MoReIrGe (space group F-43m); DFT-LDA; formation energy per atom: 0.25 eV atom⁻¹
CsAsP2O8 (space group P-3); DFT (r2SCAN); formation energy per atom: -2.06 eV atom⁻¹
Ru2PtNi (space group Cmmm); LAK; formation energy per atom: 0.15 eV atom⁻¹
Ni2SbTe (space group P-6m2); r2SCAN+rVV10; formation energy per atom: -0.22 eV atom⁻¹
Ta2Ti3CN4 (space group P-6m2); DFT (r2SCAN) (remark: doubtful); formation energy per atom: -1.30 eV atom⁻¹
Ba3DyPu2O9 (space group P-3m1); DFT (r2SCAN); formation energy per atom: -3.33 eV atom⁻¹
V6PtGa (space group Pm-3); DFT (r2SCAN); formation energy per atom: -0.38 eV atom⁻¹
Ba2Pt6GaSn (space group C2/m); DFT (r2SCAN); formation energy per atom: -0.75 eV atom⁻¹
Cd2Pb3S3Se2 (space group R-3m); MS2 (remark: doubtful: it includes the strain energy of another functional's geometry); formation energy per atom: -0.52 eV atom⁻¹
SrMg2MnN4 (space group Pmn21); DFT (r2SCAN); formation energy per atom: -0.72 eV atom⁻¹
RuRe3 (space group P21/m); DFT (PBEsol); formation energy per atom: 0.06 eV atom⁻¹
La5In (space group P-62m); DFT (r2SCAN); formation energy per atom: -0.21 eV atom⁻¹